First-principles data

We ran r2SCAN meta-GGA on CsMoO2(PO4) (Fddd) and found that its unit cell volume is 2274 Å³ and its number of atoms in the cell is 144.

When Ga₆AlPSb₆ (Imm2) is calculated with SevenNet-0 (machine-learned potential), the unit cell volume is 797.0 Å³ and the number of atoms in the cell is 28.

When Hf4Se7S (Cm) is calculated with DFT-LDA, the unit cell volume is 554.8 Å³ and the number of formula units Z is 2.

We ran MACE-MPA-0 (machine-learned potential) on Ba₃ZrSn₂O₉ (barium zirconium tin oxide) (Cmmm) and found that its unit cell volume (30 atoms) is 447.6 Å³.

We ran HSE06 hybrid DFT on CuAlS₂ (copper aluminum sulfide) (Pna2₁) and found that its unit cell volume is 299.7 Å³, its number of atoms in the cell is 16 and its volume per atom is 18.73 Å³.

We ran r2SCAN meta-GGA on CaHfSe₃ (calcium hafnium selenide) (P1̄) and found that its unit cell volume (Z = 2) is 272.6 Å³.

When NiPt₅ intermetallic (P4/mmm) is calculated with r2SCAN meta-GGA, the unit cell volume is 87.60 Å³ and the number of atoms in the cell is 6.

When CoPt₃Si₈ (cobalt platinum silicide) (R3̄m) is calculated with PET-OMat-S (machine-learned potential), the unit cell volume (hexagonal axes) is 555.8 Å³ and the number of formula units Z is 3.

When RbP₃ (rubidium phosphide) (I4/mcm) is calculated with GGA-PBEsol, the unit cell volume is 511.7 Å³ and the number of formula units Z is 4.

When Sr₃(PO₄)₂ (C2/c) is calculated with r2SCAN meta-GGA, the unit cell volume (52 atoms) is 761.3 Å³.

When Pb5SnS6 (P-3m1) is calculated with r2SCAN meta-GGA, the unit cell volume is 315.7 Å³ and the number of atoms in the cell is 12.

We ran r2SCAN meta-GGA on Zr₂Fe₁₂P₇ (zirconium iron phosphide) (P6̄) and found that its unit cell volume (Z = 1) is 246.3 Å³.

We ran GGA-PBEsol on CuPdAu₇ intermetallic (P312) and found that its unit cell volume is 145.7 Å³ and its number of atoms in the cell is 9.

We ran r²SCAN+D4 on AlB2-type ZrB₂ (P6/mmm) and found that its unit cell volume is 30.60 Å³, its number of formula units Z is 1 and its volume per atom is 10.20 Å³.

When PaSiBr (R3̄m) is calculated with r²SCAN+rVV10, the unit cell volume (hexagonal axes) is 448.9 Å³ and the number of atoms in the cell is 18.

When La₅Si₂P₂ (Cmce) is calculated with r²SCAN+rVV10, the unit cell volume is 961.9 Å³, the number of formula units Z is 4 and the volume per atom is 26.72 Å³.